DFT (PBEsol) run on Co2AlIn (P-3m1) finished: cell volume = 155.7 Å³, number of formula units Z = 3
MACE-MPA-0 (machine-learned potential) run on tetragonal NbRh₂ (I4/mmm) finished: unit cell volume (6 atoms) = 93.04 Å³